Within r2SCAN with HSE06 band edges, P substituting for Si in Ag2MgSiS4 in I-4, #82 is found to have a (+/0) thermodynamic transition level above the valence band edge of 2.18 eV, a (+/0) thermodynamic transition level below the conduction band edge of 0.75 eV, a (0/-) thermodynamic transition level above the valence band edge of 2.21 eV and a (0/-) thermodynamic transition level below the conduction band edge of 0.72 eV.

Fe2AlS2 in I4/mmm, #139 was studied in DFT (r2SCAN), where its theoretical band-gap energy equals 0.0 eV.